According to HSE, Po3TeO8 [Ia-3] has a calculated least direct gap of 1.87 eV, a calculated band gap with spin-orbit coupling of 1.19 eV, a density of 8.17 g/cm³ and an energy above competing phases of 99 meV/atom.
When Tm2ZnS4 (Pnma) is measured, the band gap is 3.6 eV (olivine type). According to RPBE, olivine Tm2ZnS4 (remark: 4f levels left out) has a calculated least direct gap of 2.55 eV.
According to HSE, BaRh4Se8 [C2/m] has a calculated least direct gap of 1.24 eV and a calculated band gap with spin-orbit coupling of 0.91 eV.
According to r2SCAN+rVV10, C7H7Br2N [P2_1/c] has a calculated least direct gap of 3.61 eV.
Measurements on MgSe (zincblende, F-43m) find a band gap of 4.0 eV. At the r²SCAN level, magnesium selenide (MgSe) [I4/mcm] shows a calculated least direct gap of 2.80 eV.
At the HSE level, Fr3Ca2Cl7 [I4/mmm] shows a calculated least direct gap of 6.39 eV, a calculated band gap with spin-orbit coupling of 6.25 eV and a calculated least direct gap with spin-orbit coupling of 6.28 eV.
At the HSE level, Cs2UNp2S6 [C2/m] shows a calculated least direct gap of 1.73 eV.
According to HSE, Sm3CuSnS7 [P63] (remark: 4f levels left out) has a calculated least direct gap of 2.66 eV, a calculated band gap with spin-orbit coupling of 2.64 eV and a calculated least direct gap with spin-orbit coupling of 2.64 eV.